Formula & Space group & Case & Method & Electronic heat capacity coefficient γ [mJ/(mol K²)] \\
\hline
Pd8SbTe2 & C2/m & (100) surface, 14.2 Å film & PBEsol+DMFT & 12.17 \\
Hf2TiO & Cc & on the lattice of Hf2ZrO & PBEsol+DMFT & 3.676 \\